First-principles data

- As2CsIr2Pr3Ru6Si6 (space group #115): r2SCAN meta-GGA bulk modulus 92 GPa
- Sr2Au6GeSi (space group Pmmn): r2SCAN meta-GGA electrons per atom (filled shells, Si 3p) 3.4, band centre from the Fermi level (filled shells, Si 3p) -4.26 eV
- a-Al–Hf–Sc–O (23.7 at.% Al, 9.2 at.% Hf, 5.3 at.% Sc and 61.8 at.% O): r2SCAN+rVV10 (remark: a learned potential made the glass) harmonic heat capacity (100 K) 0.164 J/(g K), harmonic heat capacity (150 K) 0.270 J/(g K), harmonic heat capacity (200 K) 0.361 J/(g K), harmonic heat capacity (250 K) 0.434 J/(g K), harmonic heat capacity (300 K) 0.490 J/(g K), harmonic heat capacity (400 K) 0.565 J/(g K)
- AuMnPt2 (space group #139): r2SCAN meta-GGA unscreened plasma energy of free electrons 4.48 eV, least unscreened plasma energy over polarisations 3.77 eV, sunlight absorbed by an opaque piece 36 %, daylight through a 10 nm film 13 %, width of hyperbolic range 0.00 eV, mean interband ε2 from 800 to 2500 nm 46
- InO2Ta (space group #166): HISS lowest optical phonon at the zone centre (negative if imaginary) 41.89 cm⁻¹
- Al3Hf2Mg (space group #194): r2SCAN meta-GGA permittivity at 633 nm (ε1) 3.9, permittivity at 633 nm (ε2) 28
- Ag6Sb2Sr (space group #123): r2SCAN meta-GGA unscreened plasma energy of free electrons 5.04 eV, least unscreened plasma energy over polarisations 4.58 eV, lowest plasmon 9.45 eV, plasmonic quality −ε1/ε2 at 633 nm 0.46, sunlight absorbed by an opaque piece 44 %
- Cl4Pb (space group #15), at p = 3 GPa: HSE06+D3(BJ) lowest optical phonon at the zone centre (negative if imaginary) 39.55 cm⁻¹
- KTe2Y (space group #166): r2SCAN+rVV10 rms displacement at 298 K (K, c) 0.129 Å, rms displacement at 298 K (K, perpendicular to c) 0.143 Å, rms displacement at 298 K (Y, c) 0.114 Å, rms displacement at 298 K (Y, perpendicular to c) 0.101 Å, rms displacement at 298 K (Te, c) 0.107 Å, rms displacement at 298 K (Te, perpendicular to c) 0.105 Å
- Rb2Nb3Cl9 (space group C2/m): r2SCAN+rVV10 volume 26.1 Å³ per atom
- AlCuLa2S5 (space group #36), at 300 kelvin: r2SCAN meta-GGA median speed (heat carriers along the worst direction) 2.1 km/s, median lifetime (heat carriers along the worst direction) 18 ps
- Fe2HfSi2 (space group #57): r2SCAN meta-GGA net moment 0.00 μB per atom
- a-Al–Ge–B–O (22.8 at.% Al, 12.7 at.% Ge, 1.9 at.% B and 62.5 at.% O): r2SCAN with HSE06's shift (remark: a learned potential made the glass) calculated Tauc gap 4.780 eV, refractive index at 633 nm 1.710
- AsGaIn4P4 (100) (space group #119), 6.2 Å thick film: PBEsol+D3 (remark: doubtful: it includes the strain energy of another functional's geometry) surface energy 0.88 J/m²
- BaCoPuSe3 (space group Cmcm): r2SCAN+rVV10 states at the Fermi level per eV per atom of its element (Ba 5d) 0.009, states at the Fermi level per eV per atom of its element (Co 3d) 0.12, states at the Fermi level per eV per atom of its element (Pu 6d) 0.015, states at the Fermi level per eV per atom of its element (Pu 5f) 0.060, states at the Fermi level per eV per atom of its element (Se 4p) 0.007
- CuGaSSe (space group #24), P_S center: r2SCAN, against HSE06's band edges defect's deepest level, from the nearer band edge 0.15 eV, dopant acceptor level above the valence-band top 0.15 eV
- CaNi7O12 (space group #204): r2SCAN+U mean Bader basin volume (Ca) 10.7 Å³, mean Bader basin volume (Ni) 7.5 Å³, mean Bader basin volume (O) 10.0 Å³
- W2B (space group I4/mcm), (312) surface: DFT (PBEsol) work function 4.65 eV
- FO3V2 (space group #74), at 300 kelvin: r2SCAN+U median speed (heat carriers along the worst direction) 2.4 km/s, median lifetime (heat carriers along the worst direction) 6.9 ps
- GeS4Sc5 (space group #87): r2SCAN with the coupling to phonons Sommerfeld coefficient γ in r2SCAN, with any correction for spin-orbit coupling 14.21 mJ/(mol K²)
- As2Pd3 (space group #72): r2SCAN meta-GGA interband ε2 (0.5 eV) 67, interband ε2 (0.75 eV) 54, interband ε2 (1 eV) 41, interband ε2 (1.25 eV) 34, interband ε2 (1.5 eV) 27, interband ε2 (2 eV) 22
- AgNa2P (space group #63): r2SCAN, of the electrons alone, at long wavelengths birefringence 0.962, refractive index 2.979
- Ba2Bi2Ca (space group #36): r2SCAN and r2SCAN+rVV10 (remark: signs depend on the cell's orientation) ions' part of the Pockels coefficient (r23) 2.38 pm/V, ions' part of the Pockels coefficient (r42) 1.45 pm/V, ions' part of the Pockels coefficient (r33) -1.24 pm/V, ions' part of the Pockels coefficient (r13) 1.27 pm/V, ions' part of the Pockels coefficient (r51) 0.27 pm/V
- Cr2MnO8Te (space group #65), at 600 kelvin: r2SCAN+U lattice thermal conductivity (a) 15 W/(m K), lattice thermal conductivity (b) 11 W/(m K), lattice thermal conductivity (c) 20 W/(m K)
- NbRu (space group #123): r2SCAN meta-GGA percent change of axes for 1 percent of volume (a) 0.33, percent change of axes for 1 percent of volume (c) 0.34
- MnSn2O2Br2 (space group C2/m): r2SCAN+U+rVV10 Curie Weiss temperature -29 K
- InPd6Y12 (space group #204): r2SCAN meta-GGA interband ε2 (0.5 eV) 55, interband ε2 (0.75 eV) 40, interband ε2 (1 eV) 42, interband ε2 (1.25 eV) 36, interband ε2 (1.5 eV) 25, interband ε2 (2 eV) 18
- Nb5P4 (space group #87): r2SCAN meta-GGA interband ε2 (3 eV) 16, interband ε2 (5 eV) 11
- InMnV6 (space group #200): r2SCAN meta-GGA electrons per atom (filled shells, V 3d) 4.0, band centre from the Fermi level (filled shells, V 3d) -1.58 eV, electrons per atom (filled shells, Mn 3d) 5.7, band centre from the Fermi level (filled shells, Mn 3d) -2.67 eV, electrons per atom (filled shells, In 5s) 1.2, band centre from the Fermi level (filled shells, In 5s) -6.96 eV
- Ge2IrLaPd (space group #129), 193Ir Mössbauer resonance: r2SCAN meta-GGA isomer shift against Ir metal (Ir) -0.53 mm/s
- a-SiC:H (36 at.% Si, 52 at.% C and 12 at.% H, 2.365 g/cc): r2SCAN+rVV10 (remark: a learned potential made the glass; this method failed its lab check; its conductivities tend to be low) Allen-Feldman thermal conductivity at 300 K 1.05 W/(m K), thermal diffusivity at 300 K 0.552 mm²/s
- S2SeTeW2 (space group #8): r2SCAN+rVV10 shortest distance from W to its first shell of neighbours 2.387 Å, longest distance from W to its first shell of neighbours 2.712 Å